compound, space group, functional, average on-site force constant of Ca [N/m], average on-site force constant of Sb [N/m], average on-site force constant of P [N/m]
Ca3SbP, "Pnma, No. 62", r²SCAN+rVV10, 72, 66, 119